Simulation summary

r²SCAN predicts that Y2RhIr3Si4 in P-4m2 has a unit cell volume of 163.6 Å³ and a number of formula units Z of 1.
PBE gives rutile WO2 in P4_2/mnm a unit cell volume of 67.36 Å³ and a number of atoms in the cell of 6.
SevenNet-0 (machine-learned potential) predicts that LiO4I in I4_1/a has a unit cell volume of 374.1 Å³ and a number of atoms in the cell of 24.
MACE-MPA-0 (machine-learned potential) predicts that Ti7GaN2 in Fm-3m has a unit cell volume (Z = 4) of 566.9 Å³.